compound  symmetry  theory  result
monoclinic Na₂Mg₃H₈ (sodium magnesium hydride)  #12  HSE06 hybrid DFT  calculated direct gap E_g^dir 5.11 eV; calculated band gap with SOC 4.80 eV
AgCuGa2Se4  I-42m  PET-MAD-S 1.6+D3(BJ) (machine-learned potential)  volume per atom 22.9 Å^3/atom